Computed values

Compound, Space group, Method, Calculated band gap [eV]
Cd₂AsBr, "P3m1, no. 156", PBEsol, 0.00
Cd₂SeS, "P3m1, no. 156", HSE06, 1.68
Hg2SiO4, I41/a, an optimally tuned hybrid with spin-orbit coupling, 5.41
RbLiBeF₄, "Pna2₁, no. 33", DD-r2SCANH with spin-orbit coupling, 13.38